Q: What does DFT-PBEsol give for L11 NiCu?
A: The volume of the conventional unit cell (hexagonal axes) is 64.43 Å³ and the number of formula units Z is 3.

Task: estimate the SG4 result for Ta15Ru in Pm-3m.
Answer: volume of the conventional unit cell (16 atoms) 278.9 Å³ and volume per atom 17.43 Å³

Q: What does MACE-MPA-0 (machine-learned potential) give for Sr3Ga3Ge2SbO14 in P321?
A: The volume of the conventional unit cell is 323.6 Å³, the number of atoms in the cell is 23 and the volume per atom is 14.07 Å³.

Task: estimate the PBE+D3(BJ) result for beta-indium monoselenide in P63/mmc.
Answer: volume of the conventional unit cell (8 atoms) 233.9 Å³

Task: estimate the r2SCAN+D4 result for yttrium monobromide in C2/m.
Answer: volume of the conventional unit cell 463.7 Å³, number of formula units Z 8 and volume per atom 28.98 Å³

Q: What does r2SCAN+rVV10 give for AgBi2GaO5 in P-1?
A: The volume of the conventional unit cell (Z = 8) is 1061 Å³.

Q: What does DFT-r2SCAN give for Mn3ZnC in Pm-3m?
A: The volume of the conventional unit cell is 62.60 Å³ and the number of atoms in the cell is 5.

Q: What does r2SCANh give for AgSbTeO6 in P-31c?
A: The volume of the conventional unit cell is 247.5 Å³, the number of atoms in the cell is 18 and the volume per atom is 13.75 Å³.

Task: estimate the PET-OMAD-S (machine-learned potential) result for TiMoAlC in P63mc.
Answer: volume of the conventional unit cell 105.2 Å³ and number of formula units Z 2

Q: What does DFT-r2SCAN give for Pb7GeO16 in Immm?
A: The volume of the conventional unit cell is 646.1 Å³ and the number of formula units Z is 2.

Q: What does DFT (LDA) give for Fe2CoNiB4 in Pm?
A: The volume of the conventional unit cell is 59.81 Å³ and the number of formula units Z is 1.

Q: What does MACE-MPA-0 (machine-learned potential) give for LaHfSbO6 in P312?
A: The volume of the conventional unit cell (Z = 1) is 132.1 Å³.

Task: estimate the DFT-r2SCAN result for SrFePtO6 in P312.
Answer: volume of the conventional unit cell 119.2 Å³ and number of atoms in the cell 9

Task: estimate the DFT-r2SCAN result for Ca2Pt2In3Ga in Cm.
Answer: volume of the conventional unit cell 348.2 Å³ and number of atoms in the cell 16

Task: estimate the DFT-r2SCAN result for Ba2CdPuO6 in P21/c.
Answer: volume of the conventional unit cell 316.2 Å³ and number of atoms in the cell 20

Q: What does r2SCAN+D3(BJ) give for NbSn2S3Te2Se in Cm?
A: The volume of the conventional unit cell (Z = 2) is 488.5 Å³.